DFT results

At the DFT-r2SCAN level, Co0.77Ta0.12B0.11 metallic glass (remark: a learned potential made the glass) shows a vibrational entropy at 300 K of 3.45 k_B per atom and a zero-point vibrational energy of 41.3 meV/atom.
At the r²SCAN+rVV10 level, a-Si0.89La0.11Ox (remark: a learned potential made the glass) shows a vibrational entropy at 300 K of 1.84 k_B per atom and a zero-point vibrational energy of 99.8 meV/atom.
At the r²SCAN+rVV10 level, a-Pb0.29Zn0.17La0.1Te0.44O1.49 (remark: a learned potential made the glass) shows a vibrational entropy at 300 K of 3.39 k_B per atom and a zero-point vibrational energy of 53.8 meV/atom.
At the r²SCAN+rVV10 level, amorphous In88Zn12 oxide (remark: a learned potential made the glass) shows a vibrational entropy at 300 K of 2.74 k_B per atom and a zero-point vibrational energy of 59.1 meV/atom.
According to r²SCAN+rVV10, a-Si0.66Na0.34O1.49 (remark: a learned potential made the glass) has a vibrational entropy at 300 K of 2.08 k_B per atom and a zero-point vibrational energy of 91.9 meV/atom.
At the r²SCAN+rVV10 level, amorphous Si73Al15Na12 oxide (remark: a learned potential made the glass; the cells have voids) shows a vibrational entropy at 300 K of 1.84 k_B per atom and a zero-point vibrational energy of 98.9 meV/atom.
According to DFT-r2SCAN, Co0.81B0.1Mo0.09 metallic glass (remark: a learned potential made the glass) has a vibrational entropy at 300 K of 3.39 k_B per atom and a zero-point vibrational energy of 41.3 meV/atom.
According to r²SCAN+rVV10, amorphous Si70N13O9H8 at 2.172 g/cm³ (remark: a learned potential made the glass) has a vibrational entropy at 300 K of 2.04 k_B per atom and a zero-point vibrational energy of 85.2 meV/atom.
At the r²SCAN+rVV10 level, amorphous Si38H35N27 at 2.098 g/cm³ (remark: a learned potential made the glass) shows a vibrational entropy at 300 K of 1.27 k_B per atom and a zero-point vibrational energy of 143 meV/atom.
At the r²SCAN+rVV10 level, amorphous aluminum silicon oxynitride (Al0.63Si0.37O0.674N0.674) (remark: a learned potential made the glass) shows a vibrational entropy at 300 K of 1.43 k_B per atom and a zero-point vibrational energy of 99.4 meV/atom.
According to r²SCAN+rVV10, a-Se0.52Sb0.26S0.22 (remark: a learned potential made the glass) has a vibrational entropy at 300 K of 5.09 k_B per atom and a zero-point vibrational energy of 26.3 meV/atom.
According to r²SCAN+rVV10, amorphous Si50C36N14 at 2.302 g/cm³ (remark: a learned potential made the glass) has a vibrational entropy at 300 K of 1.43 k_B per atom and a zero-point vibrational energy of 95.6 meV/atom.
According to r²SCAN+rVV10, a-Hf0.39Al0.32Zr0.29O1.84 (remark: a learned potential made the glass) has a vibrational entropy at 300 K of 2.14 k_B per atom and a zero-point vibrational energy of 74.5 meV/atom.
According to r²SCAN+rVV10, amorphous P10Te90 (remark: a learned potential made the glass) has a vibrational entropy at 300 K of 5.98 k_B per atom and a zero-point vibrational energy of 19.0 meV/atom.
According to r²SCAN+rVV10, a-Sn0.54Zn0.23Zr0.14W0.09O1.86 (remark: a learned potential made the glass) has a vibrational entropy at 300 K of 2.44 k_B per atom and a zero-point vibrational energy of 67.8 meV/atom.
At the DFT-r2SCAN level, Ni0.61Pt0.22B0.17 metallic glass (remark: a learned potential made the glass) shows a vibrational entropy at 300 K of 3.60 k_B per atom and a zero-point vibrational energy of 41.4 meV/atom.
At the r²SCAN+rVV10 level, a-Ta0.72Si0.21Ti0.07O2.36 (remark: a learned potential made the glass) shows a vibrational entropy at 300 K of 2.31 k_B per atom and a zero-point vibrational energy of 78.1 meV/atom.
According to r²SCAN+rVV10, a-Ta0.6Nb0.3Y0.1O2.4 (remark: a learned potential made the glass) has a vibrational entropy at 300 K of 2.45 k_B per atom and a zero-point vibrational energy of 70.8 meV/atom.
At the r²SCAN+rVV10 level, a-In0.71Si0.29O1.65 (remark: a learned potential made the glass) shows a vibrational entropy at 300 K of 2.42 k_B per atom and a zero-point vibrational energy of 74.2 meV/atom.
According to DFT-r2SCAN, amorphous Ti53Si32Cu15 (remark: a learned potential made the glass) has a vibrational entropy at 300 K of 3.20 k_B per atom and a zero-point vibrational energy of 43.2 meV/atom.
At the r²SCAN+rVV10 level, amorphous silicon boron oxynitride (Si0.75B0.25O0.805N0.714) (remark: a learned potential made the glass) shows a vibrational entropy at 300 K of 1.36 k_B per atom and a zero-point vibrational energy of 115 meV/atom.
At the r²SCAN+rVV10 level, a-Al0.74Sr0.26O1.37 (remark: a learned potential made the glass) shows a vibrational entropy at 300 K of 2.03 k_B per atom and a zero-point vibrational energy of 81.6 meV/atom.
According to r²SCAN+rVV10, a-Te0.56Sb0.23Ge0.21 (remark: a learned potential made the glass) has a vibrational entropy at 300 K of 5.85 k_B per atom and a zero-point vibrational energy of 18.3 meV/atom.
At the r²SCAN+rVV10 level, a-Bi0.5Ta0.5O2 (remark: a learned potential made the glass) shows a vibrational entropy at 300 K of 2.93 k_B per atom and a zero-point vibrational energy of 61.6 meV/atom.
According to DFT-r2SCAN, amorphous Ni55N31Si14 (remark: a learned potential made the glass) has a vibrational entropy at 300 K of 2.68 k_B per atom and a zero-point vibrational energy of 62.8 meV/atom.
At the r²SCAN+rVV10 level, a-Zn0.6Si0.2W0.2O1.6 (remark: a learned potential made the glass) shows a vibrational entropy at 300 K of 2.54 k_B per atom and a zero-point vibrational energy of 73.8 meV/atom.
According to r²SCAN+rVV10, amorphous Si28Te72 (remark: a learned potential made the glass) has a vibrational entropy at 300 K of 5.17 k_B per atom and a zero-point vibrational energy of 28.7 meV/atom.
According to r²SCAN+rVV10, a-Si0.92Al0.08Ox (remark: a learned potential made the glass; the cells have voids) has a vibrational entropy at 300 K of 1.68 k_B per atom and a zero-point vibrational energy of 104 meV/atom.
According to r²SCAN+rVV10, amorphous Sb5Se72Te23 (remark: a learned potential made the glass) has a vibrational entropy at 300 K of 5.60 k_B per atom and a zero-point vibrational energy of 21.4 meV/atom.
At the r²SCAN+rVV10 level, amorphous silicon yttrium boron oxynitride (Si0.58Y0.28B0.14O0.751N0.693) (remark: a learned potential made the glass) shows a vibrational entropy at 300 K of 1.70 k_B per atom and a zero-point vibrational energy of 99.2 meV/atom.
At the r²SCAN+rVV10 level, amorphous Al52Si35Ta13 oxide (remark: a learned potential made the glass) shows a vibrational entropy at 300 K of 1.79 k_B per atom and a zero-point vibrational energy of 93.0 meV/atom.
At the r²SCAN+rVV10 level, amorphous Si0.247C0.753:H (7 at.% H, ρ = 2.629 g/cm³) (remark: a learned potential made the glass) shows a vibrational entropy at 300 K of 0.972 k_B per atom and a zero-point vibrational energy of 144 meV/atom.